Computed values

With DFT-r2SCAN, we obtain for Ge2Pd2PtSiTi3 in Amm2 (uniaxial strain ε = +1% along [001]) a lattice constant a of 3.691 Å, a lattice constant b of 11.34 Å, a lattice constant c of 6.589 Å, a density of 8.730 g/cm³, a mean distance to the nearest neighbour of 2.553 Å and a shortest distance from Pd to its first shell of neighbours of 2.484 Å.
With DFT-r2SCAN, we obtain for the V-Pd-Ag compound V3PdAg in I4mm a formation energy of -0.06 eV per atom.